When ScSiTe3 (R-3) is calculated with r2SCAN+D3(BJ), the volume is 30 Å³/atom.